Simulation summary

Crystal & Space group & Functional & Remark & Result \\
\hline
monoclinic C$_{12}$H$_{11}$CdN$_9$O$_3$ & #5 & r2SCAN+rVV10 & - & formation energy -0.12 eV per atom \\
tetragonal Mg$_3$ZrAg$_4$ & #123 & r²SCAN & - & density 6.605 g/cm³; mean distance to the nearest neighbour 2.894 Å; lattice constant a 4.727 Å; lattice constant c 6.701 Å; mean distance from the Zr site to its 8 nearest neighbours 2.903 Å \\
amorphous Si$_{0.91}$Ca$_{0.09}$O$_{0.728}$N$_{0.788}$ & - & r²SCAN & a learned potential made the glass & static dielectric constant 7.528 \\
orthorhombic Cs$_4$Mg$_3$F$_{10}$ & #64 & r²SCAN & - & elastic constant (C44) 16.6 GPa; elastic constant (C55) 21.3 GPa; elastic constant (C66) 15.2 GPa \\